Computed values

| compound | space group | case | method | remark | result |
|---|---|---|---|---|---|
| triclinic F₈O₅Y₆ | P1, triclinic | - | r²SCAN | - | ΔE_hull 52 meV per atom; E_coh 6.64 eV atom⁻¹; ρ 5.11 g/cm^3 |
| Sc2NiSn | P21/m | - | r²SCAN | - | worst-axis resistivity scaling figure of merit ρ0 × λ 53.1 ×10⁻¹⁶ Ω m² |
| K3Sc2SbTe6 | C2/m | - | r²SCAN+rVV10 | - | Sb 5p orbital occupancy per atom 2.6; Te 5s orbital occupancy per atom 1.8; occupied Te 5s band centre relative to the VBM -10.40 eV; Te 5p orbital occupancy per atom 4.8; occupied Te 5p band centre relative to the VBM -1.86 eV |
| film of triclinic HfZrO₄(101) [baddeleyite (-101)] on monoclinic HfO₂(101̄) | - | - | r²SCAN+rVV10 | - | separation work 3.73 J m-2; smallest cross-interface atomic separation 2.04 Å; interface dipole 0.02 eV |
| CeHf3O8 | P1 | - | r²SCAN | - | elastic modulus c11 388 GPa; elastic modulus c12 138 GPa; elastic modulus c13 144 GPa; elastic modulus c22 375 GPa; elastic modulus c23 116 GPa; elastic modulus c33 346 GPa |
| BaGa2SiSe6 | P1 | - | r²SCAN | signs depend on the cell's orientation | second-harmonic generation coefficient d31 -5.91 pm/V; second-harmonic generation coefficient d14 -4.83 pm/V; second-harmonic generation coefficient d32 4.83 pm/V; second-harmonic generation coefficient d13 -4.37 pm/V |
| hexagonal B₂Ir₆Sn₅ | P6̄2m, hexagonal | - | r²SCAN | - | ε′(633 nm) 4.8; imaginary permittivity ε″ at 633 nm 18 |
| monoclinic CeI₃Li | P2₁/m, monoclinic | - | r²SCAN+U | - | Li–I nearest-neighbor distance 2.77 Å; Ce–I nearest-neighbor distance 3.21 Å |
| C10H11Cl2NO2 | Pc | - | r²SCAN+rVV10 | - | elastic modulus c11 17.2 GPa; elastic modulus c12 10.4 GPa; elastic modulus c13 8.1 GPa; elastic modulus c22 14.1 GPa; elastic modulus c23 4.9 GPa; elastic modulus c33 34.7 GPa |
| ZnSb2F12 | P-1 | holes | r²SCAN + spin-orbit coupling | The holes are so heavy that they may hop rather than move in bands, which the calculation assumes | thermoelectric power at 600 K and a carrier density of 1e+18 cm⁻³ 873 μV/K; thermoelectric power at 600 K and a carrier density of 1e+19 cm⁻³ 675 μV/K; thermoelectric power at 600 K and a carrier density of 1e+20 cm⁻³ 476 μV/K; thermoelectric power at 600 K and a carrier density of 1e+21 cm⁻³ 279 μV/K |
| tetragonal Ni₁₅Sn₄V | P4/mmm, tetragonal | - | r²SCAN | - | hyperbolic window width 0.00 eV; average interband ε₂ between 800 and 2500 nm 67 |
| GdSi2 on Si(001), with segregated P | - | - | r²SCAN with HSE06 band edges | this method failed its lab check; 4f levels left out | n-SBH 0.37 eV; p-SBH 0.75 eV |